rhombohedral Ni₂AlTaO₆ [R3] was studied in r2SCAN+U, where its density equals 6.93 g/cm³ and its energy above competing phases equals 47 meV/atom.

Within r2SCAN+U, MgNiAs2O7 [P21/c] is found to have a formation energy of -1.77 eV per atom.

A Si_Ga center in orthorhombic GaAlN₂ [Pmc2₁] was studied in r2SCAN with HSE06 band edges, where its transition level above valence band (+1/0) equals 4.33 eV and its transition level below conduction band (+1/0) equals 0.04 eV.

orthorhombic CsFe₂Se₃ [Cmcm] was studied in r2SCAN+rVV10, where its volume equals 27.5 Å³ per atom.